Within HISS, indium (In) (I4/mmm) (+1.6% strain along the [110] axis, no transverse cell relaxation) is found to have an average DOS within approximately ±0.2 eV of the Fermi level of 0.361 states/eV per atom and a Fermi velocity averaged over the Fermi surface of 18.57 10⁵ m/s. Within LDA, SrCaCu2As2 (P-3m1) (-1.5% uniaxial strain along [0001]) is found to have an average DOS within approximately ±0.2 eV of the Fermi level of 0.106 states/eV per atom.